Simulation summary

With r2SCAN+rVV10, we obtain for SrBiF6 in R-3m an electrons per atom (filled shells, Bi 6s) of 1.5, a band centre from the Fermi level (filled shells, Bi 6s) of -8.38 eV, an electrons per atom (filled shells, Bi 6p) of 0.9, a band centre from the Fermi level (filled shells, Bi 6p) of -5.35 eV, an electrons per atom (filled shells, F 2p) of 5.6 and a band centre from the Fermi level (filled shells, F 2p) of -3.78 eV.

With r2SCAN, we obtain for CuFe$_{2}$Pt$_{4}$Rh in P4mm a field gradient Vzz (Rh) of -3.75 ×10²¹ V/m², a field gradient's asymmetry (Rh) of 0.00, a field gradient Vzz (Cu) of -0.34 ×10²¹ V/m², a field gradient's asymmetry (Cu) of 0.00, a quadrupole coupling size (Cu) of 1.79 MHz and a highest NQR line (Cu) of 0.895 MHz.

With r2SCAN+SOC, we obtain for CoTaTiW in F$\bar{4}$3m a density of states within about 0.2 eV of the Fermi level of 0.428 states/eV per atom.

With r2SCAN, we obtain for Nb$_{2}$Ta$_{5}$Ti in I4/mmm an electrons per atom (filled shells, Ti 3d) of 2.8, a band centre from the Fermi level (filled shells, Ti 3d) of -1.28 eV, an electrons per atom (filled shells, Ta 5d) of 4.0, a band centre from the Fermi level (filled shells, Ta 5d) of -1.66 eV, an electrons per atom (filled shells, Nb 4d) of 4.4 and a band centre from the Fermi level (filled shells, Nb 4d) of -1.71 eV.

With r2SCAN, we obtain for Al$_{12}$Mg$_{16}$Sb in Cm a states at the Fermi level per eV per atom of its element (Al 3p) of 0.33, a states at the Fermi level per eV per atom of its element (Sb 5s) of 0.071 and a states at the Fermi level per eV per atom of its element (Sb 5p) of 0.39.

Calculations on amorphous In0.7Ca0.3O1.35 on 4H-SiC with dielectric-dependent PBE0 (remark: a learned potential made the glass) yield a calculated insulator gap of 3.157 eV.

Calculations on VRh3 in Pm-3m (-0.75% uniaxial strain along [111]) with OFR2 yield a density of states within about 0.2 eV of the Fermi level of 0.570 states/eV per atom, a mean Fermi velocity of 4.970 10⁵ m/s, an energy relative to the unstrained cell of 1.251 meV/atom and a uniaxial stress, positive in tension of -3.950 GPa.

Calculations on KVBr6 in F-43m with HSE06 yield a calculated smallest direct gap of 1.300 eV and a median energy of the optical transitions of 3.734 eV.